According to r2SCAN+SOC, hole carriers in rhombohedral Y$_3$InO$_6$ (R$\bar{3}$, No. 148) has a Seebeck coefficient (1e+18 cm⁻³ doping, 600 K) of 797 uV/K, a Seebeck coefficient (1e+19 cm⁻³ doping, 600 K) of 599 uV/K, a Seebeck coefficient (1e+20 cm⁻³ doping, 600 K) of 400 uV/K and a Seebeck coefficient (1e+21 cm⁻³ doping, 600 K) of 201 uV/K. At the r2SCAN+rVV10 level, monoclinic C$_{12}$H$_{14}$Cl$_4$CuF$_2$N$_2$ (P2$_1$/c, No. 14) shows a Cu quadrupolar coupling constant C$_Q$ (absolute value) of 56.2 MHz, a highest Cu NQR frequency of 28.1 MHz, an EFG V$_{zz}$ (F) of 27.4 ×10²¹ V/m² and a quadrupole asymmetry parameter for fluorine of 0.18. At the r2SCAN+rVV10 level, Li2Sr2BrCl5 (P1) shows an electron band mass of 0.42 m₀. According to r2SCAN+rVV10, amorphous Zn/Ge-doped In$_2$O$_3$ (13 cation % Zn and 10 cation % Ge) (remark: a learned potential made the glass; this method failed its lab check; its conductivities tend to be low) has an AF thermal conductivity at 600 K of 0.830 W/m·K. According to r2SCAN shifted to the HSE06 gap, trigonal BaGaIrO$_6$ (P312, No. 149) has a calculated optical absorption onset relative to E$_g$ of 0.00 eV, an absorption threshold for vertical transitions at α = 10 μm⁻¹ of 1.56 eV, an α at 589 nm (direct transitions only) of 16 per μm and a photovoltaic efficiency limit of a 0.5 μm film from direct optical transitions of 31.9 %. According to r2SCAN, monoclinic TbAc$_2$InO$_6$ (P2$_1$/c, No. 14) (remark: 4f levels left out) has an E$_{hull}$ of 3 meV atom⁻¹, a volumetric mass density of 8.85 g/cm³ and a formation energy with SOC of -3.240 eV/atom. According to HSE06, Zr on Y's site in YSc5N6 (C2/m) (remark: further charges may be stable) has a (0/1+) level relative to the valence band maximum of 0.95 eV and a (0/1+) level's depth below the conduction band minimum of 0.00 eV. According to r2SCAN, Cs2HfMo3O12 (C2/c) has a Hf quadrupolar coupling constant C$_Q$ (absolute value) of 646 MHz and a highest Hf NQR frequency of 125 MHz. At the r2SCAN+rVV10 level, the 121Sb Mössbauer spectrum of monoclinic Ba$_6$SbPo$_2$I$_3$ (C2/m, No. 12) shows a δ(Sb) relative to InSb of 1.13 mm/s, a Sb Mössbauer quadrupole coupling constant e²qQ of -1.35 mm/s, an EFG V$_{zz}$ (Sb) of 3.09 ×10²¹ V/m² and a quadrupole asymmetry parameter for antimony of 0.07. At the r2SCAN+U+rVV10 level, monoclinic RbVBrCl$_4$ (C2/m, No. 12) shows a magnetic moment per atom of 0.14 μB/atom. According to r2SCAN, tetragonal Hf$_4$CoGe (P4/mcc, No. 124) has a heat of formation of -0.43 eV/atom. According to HSE06, Si-site Bi in a-Si$_4$N$_2$O$_5$ (average over sites) (remark: this method missed its lab check in oxides; a learned potential made the glass; HSE06 spreads holes too much in silica; only 2 of 6 sites gave a value) has a vertical level position in the gap measured from E$_V$, charge change 0 to +1 of 0.19 eV, a vertical defect level below E$_c$, charge state 0 to +1 of 5.63 eV, a vertical level position in the gap measured from E$_V$, charge change -1 to 0 of 0.48 eV and a vertical defect level below E$_c$, charge state -1 to 0 of 4.86 eV. At the HSE06 level, tetragonal LaAg$_2$GaS$_4$ (I$\bar{4}$, No. 82) shows an atomic volume of 25.4 A^3/atom. According to r2SCAN with HSE06 band edges, Zr on Tb's site in Tb3ONSe2 (C2/m) (site 4i at 0.39 0 0.06) (remark: further charges may be stable) has a non-4f unpaired-electron count for net charge +1 of 0.00 and a non-4f unpaired-electron count for net charge 0 of 1. According to r2SCAN, TlCuSe2 (I-42d) has an EFG V$_{zz}$ (Se) of -17.5 ×10²¹ V/m² and a quadrupole asymmetry parameter for selenium of 0.48. According to SevenNet-0 (machine-learned potential), monoclinic Mg$_2$V$_2$O$_7$ (C2/m, No. 12) has a frequency of the lowest Γ-point optical mode (negative values denote imaginary frequencies) of 64.73 cm-1. According to PET-OMat-S (machine-learned potential), tetragonal LaAuZn$_2$Ge(100) (I4mm, No. 107) (thickness t = 4.2 Å) has a surface energy of 0.99 J/m2. According to r2SCAN+rVV10, CrSiTe3 (R-3) (at 600 K) has a lattice component of thermal conductivity (κ$_l$) of 5.2 W/m·K, a lattice thermal conductivity κ$_l$ in the absence of isotopic disorder of 5.3 W/m·K, a polycrystalline lattice thermal conductivity (100 nm grain size) of 3.4 W/m·K, a lattice thermal diffusivity (D$_{lat}$) of 3.6 mm²/s, a C$_V$ per unit volume of 1.45 MJ/(m³ K) and a heat-capacity-weighted mean anharmonic linewidth relative to frequency (%) of 2.8. At the r2SCAN level, trigonal ScInTeO$_6$ (P$\bar{3}$1c, No. 163) shows an electron band mass of 0.38 m₀. According to r2SCAN, monoclinic ScRhP (P2$_1$/m, No. 11) has a ρλ figure of merit along the worst transport axis of 56.7 ×10⁻¹⁶ Ω m². At the r2SCAN level, cubic AgSnBi (F$\bar{4}$3m, No. 216) shows a calculated E$_{gap}$ of 0.00 eV. According to r2SCAN, Mg3Zn8Al (R3m) has a shortest Zn–Zn distance of 2.54 angstrom, a nearest-neighbour Zn–Al distance of 2.95 angstrom and a nearest-neighbour Mg–Zn distance of 2.96 angstrom. According to r2SCAN+SOC, free carriers (electrons) in orthorhombic CaY$_2$S$_4$ (Pnma, No. 62) has a Seebeck coefficient (1e+18 cm⁻³ doping, 600 K) of -518 uV/K, a Seebeck coefficient (1e+19 cm⁻³ doping, 600 K) of -322 uV/K and a Seebeck coefficient (1e+20 cm⁻³ doping, 600 K) of -142 uV/K. At the r2SCAN+rVV10 level, monoclinic Pr$_{12}$C$_6$I$_{17}$ (C2/c, No. 15) (remark: 4f levels left out) shows an E$_{hull}$ of 0.0 meV atom⁻¹ and a volumetric mass density of 5.45 g/cm³. According to r2SCAN+rVV10, rhombohedral Ba$_8$SrSb$_6$ (R$\bar{3}$, No. 148) has an E$_{hull}$ of 35 meV atom⁻¹, an E$_{coh}$ of 3.69 eV/atom, a volumetric mass density of 4.89 g/cm³ and a formation energy with SOC of -1.262 eV/atom. At the HSE06 level, the O 1s core level of wurtzite ZnO (P63mc) shows an E$_B$ measured from E$_{VBM}$ of 527.37 eV. According to r2SCAN+rVV10, orthorhombic Pb$_4$SeBr$_6$ (Imm2, No. 44) has a hole effective mass along the b axis of 4.2 m₀, an effective hole mass parallel to a of 5.0 m₀ and an effective mass of holes in the c direction of 7.9 m₀. At the RPA@r2SCAN level, Rh6SnSb (Fm-3m) shows a heat of formation of -0.27 eV/atom. At the r2SCAN level, trigonal KYF$_4$ (P3$_1$, No. 144) shows a shear modulus G of 26.3 GPa, an elastic modulus of 68.0 GPa, a Poisson ratio of 0.29, a volumetric mass density of 3.50 g/cm³, a bulk modulus −V(∂P/∂V) of 54.9 GPa and an A^U of 0.22. Measurements on KYF4 (phase not stated) find a density of 3.6 g/cm³. According to r2SCAN+rVV10, a small electron polaron in tetragonal AgCuCdSiTe$_4$ (I$\bar{4}$, No. 82) (remark: no self-trapped carrier was found) has a polaron self-trapping energy of 0.00 eV. At the r2SCAN level, baddeleyite-type ScOF shows a shear modulus G of 69 GPa and an elastic modulus of 181 GPa. At the r2SCAN level, Hf4N3 (C2/m) (remark: metallic, and in good metals electrons carry most of the heat) shows a bulk/shear modulus ratio of 1.67, a longitudinal speed of sound of 5.55 km/s, a transverse acoustic velocity of 3.20 km/s, an average speed of sound of 3.55 km/s, a Debye temperature (Θ$_D$) of 447 K and a minimum lattice thermal conductivity of 1.2 W/m·K.